Computed values

Hole transport in ordered Cd0.75Zn0.25O [P-43m] was studied in r2SCAN with spin–orbit coupling (remark: The undoped crystal's own electrons and holes change the coefficient by 10 μV/K or more up to 10¹⁹ per cm³ at 300 K, up to 10²⁰ at 600 K and up to 10²⁰ at 900 K, and the second set's often at heavier doping and lower temperature too. Those values, of which some even have their sign reversed, hang on the gap, and on giving electrons and holes the same relaxation time. r2SCAN usually makes a gap too narrow. HSE06 gives these bands a gap of 1.21 eV), where its Seebeck coefficient at 600 K (doping 1e+18 per cm³) equals -120 μV/K, its Seebeck coefficient at 600 K (doping 1e+19 per cm³) equals 0 μV/K, its Seebeck coefficient at 600 K (doping 1e+20 per cm³) equals 353 μV/K and its Seebeck coefficient at 600 K (doping 1e+21 per cm³) equals 195 μV/K.
Mobile electrons in AlAs was studied in r2SCAN with spin–orbit coupling, where its Seebeck coefficient at 600 K (doping 1e+18 per cm³) equals -550 μV/K, its Seebeck coefficient at 600 K (doping 1e+19 per cm³) equals -354 μV/K, its Seebeck coefficient at 600 K (doping 1e+20 per cm³) equals -170 μV/K and its Seebeck coefficient at 600 K (doping 1e+21 per cm³) equals -57 μV/K.
Within HSE06 with spin–orbit coupling, mobile electrons in AsS2Sb2 [C2/m] is found to have a Seebeck coefficient at 600 K (doping 1e+18 per cm³) of -482 μV/K, a Seebeck coefficient at 600 K (doping 1e+19 per cm³) of -293 μV/K, a Seebeck coefficient at 600 K (doping 1e+20 per cm³) of -132 μV/K and a Seebeck coefficient at 600 K (doping 1e+21 per cm³) of -71 μV/K.
Hole transport in Se2TlTm [R-3m] was studied in r2SCAN with spin–orbit coupling, where its Seebeck coefficient at 600 K (doping 1e+18 per cm³) equals 432 μV/K, its Seebeck coefficient at 600 K (doping 1e+19 per cm³) equals 241 μV/K and its Seebeck coefficient at 600 K (doping 1e+20 per cm³) equals 90 μV/K.
Within HSE06 with spin–orbit coupling, mobile electrons in OSb2Se2 [C2/m] is found to have a Seebeck coefficient at 600 K (doping 1e+18 per cm³) of -606 μV/K, a Seebeck coefficient at 600 K (doping 1e+19 per cm³) of -408 μV/K, a Seebeck coefficient at 600 K (doping 1e+20 per cm³) of -211 μV/K and a Seebeck coefficient at 600 K (doping 1e+21 per cm³) of -30 μV/K.
Within r2SCAN with spin–orbit coupling, holes in BaCa2(CO3)2F2 [Cmcm] is found to have a Seebeck coefficient at 600 K (doping 1e+18 per cm³) of 790 μV/K, a Seebeck coefficient at 600 K (doping 1e+19 per cm³) of 591 μV/K, a Seebeck coefficient at 600 K (doping 1e+20 per cm³) of 393 μV/K and a Seebeck coefficient at 600 K (doping 1e+21 per cm³) of 197 μV/K.
Within HSE06 with spin–orbit coupling, hole transport in spinel N4Zr3 is found to have a Seebeck coefficient at 600 K (doping 1e+18 per cm³) of 717 μV/K, a Seebeck coefficient at 600 K (doping 1e+19 per cm³) of 519 μV/K, a Seebeck coefficient at 600 K (doping 1e+20 per cm³) of 324 μV/K and a Seebeck coefficient at 600 K (doping 1e+21 per cm³) of 150 μV/K.
Within r2SCAN with spin–orbit coupling, mobile electrons in AgAlCaF6 [P-31c] is found to have a Seebeck coefficient at 600 K (doping 1e+18 per cm³) of -518 μV/K, a Seebeck coefficient at 600 K (doping 1e+19 per cm³) of -322 μV/K and a Seebeck coefficient at 600 K (doping 1e+20 per cm³) of -144 μV/K.
Mobile electrons in hexagonal tungsten bronze-type AlF3 was studied in r2SCAN with spin–orbit coupling, where its Seebeck coefficient at 600 K (doping 1e+18 per cm³) equals -514 μV/K, its Seebeck coefficient at 600 K (doping 1e+19 per cm³) equals -318 μV/K and its Seebeck coefficient at 600 K (doping 1e+20 per cm³) equals -139 μV/K.
Within r2SCAN with spin–orbit coupling, mobile electrons in BaS4Y2 [Pnma] is found to have a Seebeck coefficient at 600 K (doping 1e+18 per cm³) of -521 μV/K, a Seebeck coefficient at 600 K (doping 1e+19 per cm³) of -325 μV/K and a Seebeck coefficient at 600 K (doping 1e+20 per cm³) of -145 μV/K.
Mobile electrons in O7Sr3Zr2 [I4/mmm] was studied in r2SCAN with spin–orbit coupling, where its Seebeck coefficient at 600 K (doping 1e+18 per cm³) equals -558 μV/K, its Seebeck coefficient at 600 K (doping 1e+19 per cm³) equals -360 μV/K, its Seebeck coefficient at 600 K (doping 1e+20 per cm³) equals -171 μV/K and its Seebeck coefficient at 600 K (doping 1e+21 per cm³) equals -44 μV/K.
Within r2SCAN with spin–orbit coupling, hole transport in AsBiTe3 [P2_1/m] (remark: The undoped crystal's own electrons and holes change the coefficient by 10 μV/K or more up to 10¹⁸ per cm³ at 300 K, up to 10²⁰ at 600 K and up to 10²⁰ at 900 K, and the second set's often at heavier doping and lower temperature too. Those values, of which some even have their sign reversed, hang on the gap, and on giving electrons and holes the same relaxation time. r2SCAN usually makes a gap too narrow. HSE06 gives these bands a gap of 0.40 eV) is found to have a Seebeck coefficient at 600 K (doping 1e+18 per cm³) of -56 μV/K, a Seebeck coefficient at 600 K (doping 1e+19 per cm³) of 99 μV/K, a Seebeck coefficient at 600 K (doping 1e+20 per cm³) of 264 μV/K and a Seebeck coefficient at 600 K (doping 1e+21 per cm³) of 102 μV/K.